Mg4P6As12S in I-43m, cubic by DFT-r2SCAN => lowest optical phonon frequency at Γ (imaginary shown as negative) -49.07 cm⁻¹
BiZrO4 in P-1 by r2SCAN+SOC => r2SCAN gap with SOC 1.47 eV
monoclinic HfO2 in P21/c, Ti on Hf's site next to a vacancy of Hf by PBE0 (remark: the host may rearrange around Ti_Hf–v_Hf(-1); the host may rearrange around Ti_Hf–v_Hf(-2); Ti_Hf–v_Hf can rearrange into a lower defect) => (-/2-) level relative to the valence band maximum 2.35 eV
PmMo3(BO3)4 in R32, rhombohedral by r2SCAN+U => shortest B–O bond length 1.37 angstrom, shortest Mo–O bond length 2.11 angstrom, shortest Pm–O bond length 2.42 angstrom